First-principles data

r2SCAN+rVV10 run on tetragonal MgF2(100) on a cubic HfN(100) substrate (remark: this method missed its lab check) finished: static permittivity of the film's bulk crystal along the normal = 5.29, electronic permittivity of the film's bulk crystal along the normal = 1.96